Sc$_{2}$TeSe in No. 187 | optB86b-vdW | unit cell volume: 90.72 Å³ | number of formula units Z: 1
CoHfSnO$_{6}$ in No. 2 | r2SCAN+U+rVV10 | unit cell volume (36 atoms): 410.4 Å³ | volume per atom: 11.40 Å³
thortveitite-type In$_{2}$Si$_{2}$O$_{7}$ | DFT-PBEsol | unit cell volume (22 atoms): 265.2 Å³
GaAuBi2 in R3m | r2SCAN+D4 | unit cell volume (hexagonal axes): 380.7 Å³ | number of formula units Z: 3